Computed values

ordered Mn₃Ge₀.₅Si₀.₅ (P4/mmm, No. 123) by DFT-r2SCAN → elastic constant C11 233 GPa, elastic constant C12 115 GPa, elastic constant C13 89.8 GPa, elastic constant C33 205 GPa, elastic constant C44 108 GPa, elastic constant C66 150 GPa
SeBr₃Cl (Pmn2₁, No. 31) by r2SCAN+rVV10 → energy offset between the first and second valence bands 0.00 eV
BaGeMoO₆ (P312, No. 149) by DFT-r2SCAN (remark: has imaginary modes) → softest phonon mode frequency (negative if unstable) -50 cm-1, upper limit of the phonon spectrum 776 cm-1
CaSr₂B₆O₁₂ (R-3, No. 148) by DFT-HSE06 → photon energy at which the absorption coefficient reaches 10 μm⁻¹ 8.605 eV, reflectance at 589 nm 5.198 %, index of refraction n for 589 nm light 1.591, extinction coefficient κ (λ = 589 nm) 0.000, index of refraction n for 193 nm light 1.742, extinction coefficient κ (λ = 193 nm) 0.000